DFT results

According to r2SCAN meta-GGA, Ni$_3$As$_2$ (trinickel diarsenide) (No. 72) has a mean Bader charge (Ni) of 0.10 e and a mean Bader charge (As) of -0.14 e.
At the r2SCAN meta-GGA level, Pt$_4$BaB$_4$ (No. 87) shows a colour CIELAB (L*) of 77, a colour CIELAB (a*) of 0.00, a colour CIELAB (b*) of 1 and a colour CIELAB (C*) of 1.
At the r2SCAN meta-GGA level, TlPdHo (No. 189) shows a mean Bader basin volume (Ho) of 16.8 Å³, a mean Bader basin volume (Pd) of 23.1 Å³ and a mean Bader basin volume (Tl) of 25.3 Å³.
At the r2SCAN meta-GGA level, LaCoNb2N4 (Cmcm) shows a states at the Fermi level of 0.17 per eV per atom.
At the r²SCAN+rVV10 shifted to the HSE06 gap level, PbRbIBr$_2$ (No. 127) shows a calculated onset above band gap of 0.05 eV, an onset of direct absorption at 10 per μm of 2.97 eV, a direct absorption at 589 nm of 0.00 per μm and an efficiency of an ideal solar cell 0.5 μm thick by direct absorption of 17.9 %.
According to r2SCAN meta-GGA, MoRh$_3$ on AlAs(001) has an interface energy of 0.37 J/m².
According to the RPA on formation and cohesion (on r²SCAN's orbitals), Al$_2$MgSiN$_4$ (No. 31) has a formation energy by the RPA of -1.46 eV per atom and a cohesive energy by the RPA of 5.38 eV per atom.
At the DFT (PBEsol) level, Na$_2$SiSe$_3$ (No. 36) shows an electron effective mass of 0.29 m_e.
At the r²SCAN with spin–orbit coupling level, GeSi$_{15}$ (No. 1) shows a valence split off energy of 0.063 eV, a valence spin splitting of 0.00 meV and a conduction spin splitting of 0.00 meV.
According to MACE-MPA-0+D3(BJ) (machine-learned potential), a neutral gallium vacancy (VGa) in GaInSSe (No. 12) (24-atom supercell, referenced to the pure elements) has a formation energy of 2.44 eV.
At the HSE06 hybrid DFT level, the (0 1 0) facet of MgSe$_2$ (No. 58) (Se-terminated, with Mg beneath, from the bulk band edges) shows a surface ionization energy of 5.85 eV.
At the r²SCAN+rVV10 level, Na4HgAs2 (R-3m) shows an electron density of states mass of 0.23 m_e, an effective density of conduction states at 300 K of 2.8e+18 per cm³, a distance to the next conduction band of 2.11 eV, a hole mass of 1.2 m_e, a hole density of states mass of 2.9 m_e and an effective density of valence states at 300 K of 1.3e+20 per cm³.
At the HSE06 hybrid DFT level, AgYTe$_2$ (No. 156) shows a calculated least direct gap of 2.41 eV, a calculated band gap with spin-orbit coupling of 1.43 eV and a calculated least direct gap with spin-orbit coupling of 2.22 eV.
At the r²SCAN+rVV10 level, LaHBr$_2$ (No. 194) shows a gap slope with pressure of -69.9 meV/GPa, a calculated gap slope with log volume of 1.49 eV, a calculated least direct gap slope with log volume of 1.49 eV and a hydrostatic bulk modulus of 21.3 GPa.
At the r2SCAN meta-GGA level, CdSr (No. 221) shows a mean Bader charge (Sr) of 1.26 e and a mean Bader charge (Cd) of -1.26 e.
According to HSE06+D3, Fe$_2$LuO$_4$ (No. 166) (remark: D3 may have made this false) has a formation energy of -2.43 eV/atom.